DFT results

DD-RSH-CAM gives F substituting for Se in Nb<sub>2</sub>Se<sub>9</sub> (space group P-1) (lattice site 2i, frac. coords [0.23, 0.43, 0.09]) a (0/-1) CTL above the VBM of 0.71 eV and a (0/-1) CTL below the CBM of 0.93 eV.
HSE06 hybrid DFT predicts that N substituting for O in laurionite-type barium hydroxide iodide has a (+2/+1) CTL above the VBM of 0.58 eV, a (+2/+1) CTL below the CBM of 4.69 eV, a (+1/0) CTL above the VBM of 1.84 eV, a (+1/0) CTL below the CBM of 3.44 eV, a (0/-1) CTL above the VBM of 2.74 eV and a (0/-1) CTL below the CBM of 2.54 eV.
r²SCAN+rVV10 with HSE06 band edges predicts that C substituting for O in Bi<sub>3</sub>O<sub>2</sub>S<sub>3</sub> (space group I4/mmm) (remark: further charges may be stable) has a (+4/-2) CTL above the VBM of 0.73 eV.
HSE06 hybrid DFT predicts that a Sc interstitial in Ni<sub>2</sub>Sc<sub>2</sub>O<sub>7</sub> (space group Fd-3m) has a (+3/+2) CTL above the VBM of 1.14 eV and a (+3/+2) CTL below the CBM of 0.86 eV.
HSE06 hybrid DFT gives K substituting for Ba in double perovskite barium indium tantalate (remark: further charges may be stable) a (+1/-1) CTL above the VBM of 0.41 eV and a (+1/-1) CTL below the CBM of 5.47 eV.
DD-RSH-CAM gives H at an interstitial site in La<sub>2</sub>WO<sub>6</sub> (space group Pmn2<sub>1</sub>) a (+1/0) CTL above the VBM of 4.29 eV, a (+1/0) CTL below the CBM of 1.32 eV, a (0/-1) CTL above the VBM of 4.78 eV and a (0/-1) CTL below the CBM of 0.84 eV.
DD-RSH-CAM gives S vacancy in Cd2ZnS3 (space group Imm2) (site 2b at 0 0.5 0.72) (remark: further charges may be stable) a (+2/0) CTL above the VBM of 1.92 eV and a (+2/0) CTL below the CBM of 1.04 eV.
HSE06 hybrid DFT predicts that an O interstitial in stibioclaudetite (SbAsO<sub>3</sub>) (space group P2<sub>1</sub>/c) (remark: further charges may be stable) has a (+2/0) CTL above the VBM of 0.60 eV, a (+2/0) CTL below the CBM of 3.89 eV, a (0/-2) CTL above the VBM of 2.92 eV and a (0/-2) CTL below the CBM of 1.58 eV.
DD-RSH-CAM predicts that Sb substituting for Te in Rb<sub>2</sub>Te<sub>3</sub> (space group Pnma) (crystallographic site 4c, frac. coords. [0.38, 0.25, 0.17]) has a (+1/0) CTL above the VBM of 0.12 eV, a (+1/0) CTL below the CBM of 1.51 eV, a (0/-1) CTL above the VBM of 1.09 eV and a (0/-1) CTL below the CBM of 0.54 eV.
DD-RSH-CAM predicts that an I interstitial in RbMgAsI<sub>6</sub> (space group P312) (remark: further charges may be stable) has a (+1/-1) CTL above the VBM of 2.11 eV and a (+1/-1) CTL below the CBM of 1.91 eV.
DD-RSH-CAM gives Mg substituting for Al in alpha-lithium hexafluoroaluminate (remark: further charges may be stable) a (0/-1) CTL above the VBM of 4.87 eV and a (0/-1) CTL below the CBM of 10.69 eV.
r²SCAN with HSE06 band edges predicts that Al on Si's site in Ru3Al2Si3 (space group P-1) (site 2i at 0.46 0.58 0.65) has a (0/-1) CTL above the VBM of 0.00 eV and a (0/-1) CTL below the CBM of 0.60 eV.